DFT results

SnS2/PbI2 heterobilayer; r2SCAN+rVV10; binding energy between the layers 9.82 meV/Å²; vdW gap width 3.60 Å; interface dipole 0.0442 eV
WSSe/MoSe2 heterobilayer; r2SCAN+rVV10; binding energy between the layers 17.55 meV/Å²; vdW gap width 3.542 Å; interface dipole -0.032 eV
In2Se3-oct on PdS2; r2SCAN+rVV10; binding energy between the layers 14.21 meV/Å²; vdW gap width 3.244 Å; interface dipole 0.104 eV
Mo0.75W0.25Se2/MoTeSe heterobilayer; r2SCAN+rVV10; binding energy between the layers 17.37 meV/Å²; vdW gap width 3.525 Å; interface dipole -0.028 eV
MoTeS/GaSe heterobilayer; r2SCAN+rVV10; binding energy between the layers 14.8 meV/Å²; vdW gap width 3.34 Å; interface dipole 0.107 eV
WS2/PtSeS heterobilayer; r2SCAN+rVV10; binding energy between the layers 16.3 meV/Å²; vdW gap width 3.33 Å; interface dipole -0.0815 eV
WSSe on HfSeS; r2SCAN+rVV10; binding energy between the layers 15.7 meV/Å²; vdW gap width 3.50 Å; interface dipole -0.0519 eV
WTeS/MoS2 heterobilayer; r2SCAN+rVV10; binding energy between the layers 17.79 meV/Å²; vdW gap width 3.377 Å; interface dipole -0.002 eV
WTeSe/MoTeSe heterobilayer; r2SCAN+rVV10; binding energy between the layers 17.54 meV/Å²; vdW gap width 3.504 Å; interface dipole -0.05 eV
PtTe2/WTe2 heterobilayer; r2SCAN+rVV10; binding energy between the layers 15.7 meV/Å²; vdW gap width 3.85 Å; interface dipole 0.136 eV